r2SCAN+rVV10 gives aluminum nitride (11−20) covered by bismuth(0001) (remark: this method failed its lab check) a work of separation of 0.52 J m-2, a work of adhesion (limited to the metal's work of cohesion) of 0.52 J m-2 and an equilibrium contact angle of 47 degrees.
r2SCAN+rVV10 predicts that barium hexafluorogermanate (01-12)/rhombohedral barium titanate (11-20) has a work of separation of 1.05 J m-2, a d_min (film–substrate) of 2.23 Å and a potential step due to the interface dipole of -0.15 eV.
r2SCAN+rVV10 predicts that barium fluoride (111)/SnSb2Te4(0001) has a work of separation of 0.30 J m-2, a d_min (film–substrate) of 3.49 Å and a potential step due to the interface dipole of 0.00 eV.
r2SCAN+rVV10 predicts that Ta2Ni(211)/palladium(100) has a work of separation of 5.72 J m-2, a d_min (film–substrate) of 2.51 Å and a contact potential difference Φ(Ta2Ni) − Φ(Pd) of -0.896 eV.
r2SCAN+rVV10 predicts that tungsten disulfide (0001)/copper tungsten sulfide (001) has a work of separation of 0.289 J m-2, a d_min (film–substrate) of 3.42 Å and a potential step due to the interface dipole of 0.0193 eV.
r2SCAN+rVV10 predicts that F-43m ZnS(111)A on P-3m1 La2O3(0001) has a work of separation of 1.25 J m-2, a d_min (film–substrate) of 2.03 Å and a potential step due to the interface dipole of 1.07 eV.
r2SCAN+rVV10 predicts that SrZn2As2(10-11)/CaCd2As2(10-11) has a work of separation of 1.17 J m-2, a d_min (film–substrate) of 2.55 Å and a potential step due to the interface dipole of -0.210 eV.
r2SCAN+rVV10 predicts that P-3m1 Ni2In3(10-10) on Pnma CoB(001) has a work of separation of 3.34 J m-2, a d_min (film–substrate) of 2.03 Å and a contact potential difference Φ(Ni2In3) − Φ(CoB) of -0.972 eV.
r2SCAN+rVV10 predicts that zirconium disilicide (010)/hexagonal gallium nitride (10-10) (remark: this method failed a lab check: work of separation) has a work of separation of 2.64 J m-2.
r2SCAN+rVV10 predicts that bismuth oxyselenide (103)/strontium titanate (110) has a work of separation of 1.24 J m-2, a d_min (film–substrate) of 1.87 Å and a potential step due to the interface dipole of 0.01 eV.
r2SCAN+rVV10 predicts that potassium hexachlorostannate (110)/indium phosphide (110) has a work of separation of 0.384 J m-2, a d_min (film–substrate) of 2.11 Å and a potential step due to the interface dipole of 0.127 eV.
r2SCAN+rVV10 gives Ti2AlC(0001)/lithium arsenide (0001) (remark: this method failed a lab check: work of separation) a work of separation of 1.32 J m-2.
r2SCAN+rVV10 gives osmium dioxide (110) covered by gallium(010) (remark: this method failed its lab check) a work of separation of 2.31 J m-2, a work of adhesion (limited to the metal's work of cohesion) of 2.31 J m-2 and an equilibrium contact angle of 42 degrees.
r2SCAN+rVV10 predicts that molybdenum diselenide (0001)/Bi2Al4O9(100) has a work of separation of 0.153 J m-2, a d_min (film–substrate) of 3.50 Å and a potential step due to the interface dipole of -0.0516 eV.
r2SCAN+rVV10 gives beryllium(0001)/silver gallium telluride (110) (remark: this method failed a lab check: work of separation) a work of separation of 0.861 J m-2.
r2SCAN+rVV10 predicts that potassium hydride (100)/tetragonal lead titanate (100) has a work of separation of 1.77 J m-2, a d_min (film–substrate) of 1.95 Å and a potential step due to the interface dipole of -2.06 eV.